Computed values

| Formula | Symmetry | Method | Remark | Result |
|---|---|---|---|---|
| SnS<sub>2</sub> | P4<sub>2</sub>/nmc, no. 137 | PET-OMat-S+D3(BJ) (machine-learned potential) | - | volume of the conventional unit cell (Z = 2) 151.4 Å³ |
| TlPbGeO<sub>3</sub>F | P-6m2, no. 187 | LDA | - | unit cell volume (Z = 1) 129.2 Å³ |
| CoPd<sub>2</sub> | Immm, no. 71 | BEEF-vdW | - | unit cell volume 86.22 Å³; number of formula units Z 2 |
| LuS<sub>2</sub> | P4/nmm, no. 129 | SevenNet-l3i5 (machine-learned potential) | - | volume of the conventional unit cell (Z = 2) 112.4 Å³ |
| CuFeHf<sub>2</sub>O<sub>6</sub> | P2<sub>1</sub>/c, no. 14 | r2SCAN+U | - | volume of the unit cell (40 atoms) 486.4 Å³ |
| CePdSb | P63/mmc | PBEsol | - | unit cell volume (Z = 2) 139.8 Å³ |
| YTeBr | Pmmn, no. 59 | HSE06+D3 | - | volume of the unit cell 212.2 Å³; number of formula units Z 2 |
| ZrSiS | P4/nmm, no. 129 | HSE06 | - | cell volume V (6 atoms) 100.9 Å³ |
| CsAs | P2<sub>1</sub>2<sub>1</sub>2<sub>1</sub>, no. 19 | r2SCAN+rVV10 | - | volume of the unit cell 601.6 Å³; number of formula units Z 8 |
| Mg<sub>4</sub>CuAu<sub>5</sub> | P4/mmm, no. 123 | r²SCAN | - | cell volume V 168.4 Å³; number of atoms in the cell 10 |
| AlB7N8 | Cmm2 | MACE-MPA-0+D3(BJ) (machine-learned potential) | doubtful: it relaxed to a cell whose proportions differ from the given one's by over 8% | unit cell volume (Z = 2) 329.5 Å³ |
| Sr4SSe3 | Pmmm | r2SCAN+SOC | - | cell volume (8 atoms) 240.4 Å³; volume per atom 30.04 Å³ |